[MACE-MPA-0 (machine-learned potential)] orthorhombic In2SSe (Pmn2_1, #31): unit cell volume = 216.3 Å³, number of formula units Z = 2
[vdW-DF2] orthorhombic Gd-Pd compound GdPd (Cmcm, #63): cell volume V = 202.4 Å³, number of formula units Z = 4
[r²SCAN+U] Mg2MoO4 (Pbca): unit cell volume (28 atoms) = 305.8 Å³, volume per atom = 10.92 Å³
[r²SCAN+U] Li2MnHfO4 (P4122): unit cell volume = 330.9 Å³, number of atoms in the cell = 32
[HSE12s] orthorhombic Co-Cu-Pd compound Co9CuPd2 (Immm, #71) (remark: doubtful: the cell isn't fully relaxed): conventional cell volume (24 atoms) = 323.4 Å³
[DFT (r2SCAN)] cubic lutetium magnesium selenide Lu2MgSe4 (Fd-3m, #227): unit cell volume = 1502 Å³, number of atoms in the cell = 56
[hybrid DFT (HSE06)] tetragonal perovskite potassium niobium oxide: unit cell volume (5 atoms) = 64.68 Å³
[DFT (r2SCAN)] Ca3RhCu (P21/m): unit cell volume (Z = 2) = 246.9 Å³, volume per atom = 24.69 Å³
[DFT (PBE)] palladium: volume of the unit cell (4 atoms) = 61.39 Å³
[r²SCAN+rVV10] monoclinic BaGeS2 (P2_1/c, #14): unit cell volume = 428.5 Å³, number of atoms in the cell = 16, volume per atom = 26.78 Å³
[EAM (force field)] tetragonal Fe-Co compound Fe4Co (I4/mmm, #139): unit cell volume = 115.9 Å³, number of formula units Z = 2
[MACE-MPA-0 (machine-learned potential)] antiperovskite AlCSc3 (Pm-3m, #221): volume of the conventional unit cell = 90.89 Å³, number of atoms in the cell = 5, volume per atom = 18.18 Å³
[DFT (LDA)] Ga2SeTe2 (Imm2): cell volume (Z = 2) = 276.7 Å³
[DFT (PBEsol)] tetragonal Hg4SSeTe2 (I-4, #82): volume of the conventional unit cell = 490.7 Å³, number of atoms in the cell = 16
[r²SCAN+rVV10] monoclinic zinc aluminum tin oxide ZnAl2SnO6 (Pc, #7): unit cell volume = 815.2 Å³, number of atoms in the cell = 80, volume per atom = 10.19 Å³
[DFT (r2SCAN)] monoclinic copper rhodium telluride CuRhTe4 (P2/m, #10): unit cell volume (6 atoms) = 154.4 Å³
[DFT (r2SCAN)] hexagonal Hf-Zr-Ti compound HfZrTi4 (P6/mmm, #191): cell volume V = 114.7 Å³, number of atoms in the cell = 6
[r²SCAN+SOC] tetragonal Ta-Nb-W compound TaNb2W3 (P4/mmm, #123): cell volume V (Z = 1) = 100.8 Å³
[r²SCAN+D3(BJ)] monoclinic InSSb3Te5 (Pm, #6): cell volume (Z = 1) = 311.0 Å³, volume per atom = 31.10 Å³
[DFT (PBEsol)] Zn2TlAlCl4 (Cm): volume of the conventional unit cell (Z = 2) = 415.0 Å³, volume per atom = 25.94 Å³
[DFT (r2SCAN)] orthorhombic titanium tantalum boride TiTaB (Fmmm, #69): volume of the unit cell = 314.2 Å³, number of atoms in the cell = 24, volume per atom = 13.09 Å³
[mBEEF] trigonal BaFeO6Te (P312, #149): unit cell volume = 131.2 Å³, number of formula units Z = 1
[PET-OMat-S+D3(BJ) (machine-learned potential)] Rb2HgTe (Fm-3m): unit cell volume (Z = 4) = 620.1 Å³
[DFT (PBEsol)] monoclinic Ca2GeO6Sn3 (Cm, #8): cell volume V = 416.4 Å³, number of atoms in the cell = 24, volume per atom = 17.35 Å³
[r²SCAN+D3(BJ)] Pt4Se7Te (Cm): unit cell volume (24 atoms) = 512.4 Å³
[DFT (PBEsol)] tetragonal Al2Au2CuSc2Zn (P-4m2, #115): unit cell volume = 129.5 Å³, number of atoms in the cell = 8
[DFT (r2SCAN)] Bi4WO8Te (Ima2): cell volume V (Z = 4) = 911.1 Å³
[SOGGA] monoclinic titanium vanadium nitride Ti2V2N3 (C2/m, #12): volume of the conventional unit cell = 138.8 Å³, number of formula units Z = 2
[MACE-MPA-0 (machine-learned potential)] iridium: unit-cell volume = 57.37 Å³, number of atoms in the cell = 4, volume per atom = 14.34 Å³
[hybrid DFT (HSE06)] UAsSe (P4/nmm): cell volume V = 138.3 Å³, number of atoms in the cell = 6
[DFT (PBEsol)] monoclinic Cu-Sn compound CuSn (P2/m, #10): unit cell volume (6 atoms) = 112.7 Å³
[PBE+U] monoclinic Ge2O14Sr8V (C2, #5): cell volume V (50 atoms) = 774.5 Å³